Computed values

trigonal WTa3Ti2C3 (P3m1) by HSE06 -> calculated E_gap 0.00 eV
orthorhombic AlB2P2As (Imm2) by PBEsol+SOC (remark: doubtful: the gap is so narrow that the bands may be crossed or inverted) -> calculated E_gap 0.12 eV